DFT results

Within r2SCAN, orthorhombic ZrSi2N4 (#55) is found to have a volume of the conventional unit cell (Z = 2) of 147.6 Å³. Within PBEsol, Ag3CuSn2 (Immm) is found to have a volume of the conventional unit cell (Z = 2) of 226.0 Å³. Within r2SCAN+rVV10, rhombohedral CdHgTe2 (#160) is found to have a unit-cell volume (hexagonal axes) of 832.1 Å³ and a number of formula units Z of 6. La2Mg3Al (R-3m) was studied in r2SCAN, where its unit-cell volume (hexagonal axes, Z = 3) equals 474.7 Å³. rhombohedral sodium indate (NaInO2) (#166) was studied in PBEsol, where its unit-cell volume (hexagonal axes) equals 149.5 Å³, its number of formula units Z equals 3 and its volume per atom equals 12.46 Å³. hexagonal V4CuAuC2 (#187) was studied in r2SCAN, where its unit cell volume (8 atoms) equals 94.80 Å³. Within PBEsol, orthorhombic BaSrCaF6 (#44) is found to have a unit-cell volume of 289.7 Å³ and a number of atoms in the cell of 18. Within PBEsol, tetragonal WPt7 (#139) is found to have a unit-cell volume of 241.0 Å³ and a number of formula units Z of 2. Within r2SCAN+rVV10, HgCdSnSe4 (I-4) is found to have a cell volume V of 394.5 Å³, a number of atoms in the cell of 14 and a volume per atom of 28.18 Å³. Within PBEsol, orthorhombic CuInSbS4 (#74) is found to have a volume of the unit cell (28 atoms) of 582.6 Å³ and a volume per atom of 20.81 Å³. Within MACE-MPA-0 (machine-learned potential), monoclinic Ca3YHf2As6 (#12) is found to have a cell volume of 572.2 Å³, a number of atoms in the cell of 24 and a volume per atom of 23.84 Å³. InSi4S (R-3m) was studied in optB86b-vdW, where its conventional cell volume (hexagonal axes) equals 806.4 Å³ and its number of formula units Z equals 6.